First-principles data

Q: What does r2SCAN+rVV10 shifted to the HSE06 gap give for (NO₂)ClO₄ (space group C2/c)?
A: The refractive index at 589 nm (along b) is 1.56, the refractive index at 589 nm (at 10° from c) is 1.58 and the refractive index at 589 nm (at 14° from a) is 1.89.

Task: estimate the r²SCAN result for BaAu₁₁Ga (space group C2/m).
Answer: unscreened plasma energy of free electrons 4.58 eV, least unscreened plasma energy over polarisations 4.09 eV, plasmonic quality −ε1/ε2 at 633 nm 0.89, sunlight absorbed by an opaque piece 32 %, daylight through a 10 nm film 36 % and width of hyperbolic range 0.00 eV